HSEsol run on AlGe₂₆Te₂₇ (space group #225) finished: total magnetic moment = 0.00 μB/formula unit
r2SCAN meta-GGA run on Mo₄Ta (space group #139) finished: total magnetic moment = 0.00 μB/formula unit
HISS run on Ba2IrPdO6 (space group Fm-3m) (remark: not the ground state) finished: total magnetic moment = 5.0 μB/formula unit
r²SCAN+rVV10 run on BiInTe (space group #11) finished: total magnetic moment = 0.00 μB/formula unit
r2SCAN meta-GGA run on CoPt₂ (space group #63) finished: total magnetic moment = 2.9 μB/formula unit
r2SCAN meta-GGA run on HfMo₃O₆ (space group #2) (remark: the magnetic order is undecided) finished: total magnetic moment = 0.22 μB/formula unit
r2SCAN meta-GGA run on TiSn3 (space group P42/mnm) finished: total magnetic moment = 0.00 μB/formula unit
r²SCAN+U run on BrFeO₂Ra (space group #63) finished: total magnetic moment = 0.00 μB/formula unit
PBEsol+SOC run on CdTi₃Zn₂ (space group #65) (remark: another spin order may be lower) finished: total magnetic moment = 1.38 μB/formula unit
DFT (PBE) run on Os₃Si₃Ti₂W (space group #46) finished: total magnetic moment = 0.00 μB/formula unit
DFT (PBEsol) run on La₂MnS₆Ti (space group #225) (remark: another spin order may be lower) finished: total magnetic moment = 2.81 μB/formula unit
DFT (PBEsol) run on HfZnMn (space group I4mm) finished: total magnetic moment = 0.00 μB/formula unit
r²SCAN+rVV10 run on As₂CoTa (space group #194) finished: total magnetic moment = 0.00 μB/formula unit
r2SCAN meta-GGA run on Al₂CoTi (space group #156) (remark: another spin order may be lower) finished: total magnetic moment = 0.94 μB/formula unit
r2SCAN meta-GGA run on GeO₄Pt (space group #43) finished: total magnetic moment = 0.00 μB/formula unit
r2SCAN meta-GGA run on BiGaO₆Ru (space group #102) finished: total magnetic moment = 0.00 μB/formula unit